First-principles data

crystal  space group  system  functional  remark  result
TiSnPtS6  R3  2D form, 4 layers  rVV10  -  cleavage energy E_cl 0.41 J/m2
cubic CuBr(100)/cubic AlP(100) junction, coincidence cell 2  -  -  r2SCAN+rVV10  -  d_min across the interface 2.16 angstrom
PdCu3  I4/mmm  (100) surface plane, 7.4 Å film  r2SCAN+SOC  doubtful: it includes the strain energy of another functional's geometry  E_surf 1.71 J/m2
Ni3Pt2Cu  C2/m  -  DFT (r2SCAN)  -  Drude plasma energy ħΩ_p 4.08 eV; √⟨v_F²⟩ 2.84 ×10⁵ m/s; ρλ 12.6 ×10⁻¹⁶ Ω m²; ω_p,min 3.92 eV; max. plasma freq. 4.21 eV; resistivity–mean free path product along the best axis 12.1 ×10⁻¹⁶ Ω m²